Compound, Symmetry, System, Functional, Defect acceptor ionization energy E_A − E_V from DD-RSH-CAM [eV], "min(E_T − E_V, E_C − E_T) for the deepest defect level in DD-RSH-CAM [eV]", DD-RSH-CAM donor ionization energy of interstitial hydrogen (level below E_C) [eV], "ΔE_form(H_i, q = +1, E_F = E_VBM) from DD-RSH-CAM with a H2(g) reservoir [eV]"
2H-silicon carbide, #186, H_i, the study of a defect in DD-RSH-CAM (with r²SCAN's lattice and size correction), 1.88, 1.56, 1.56, 1.31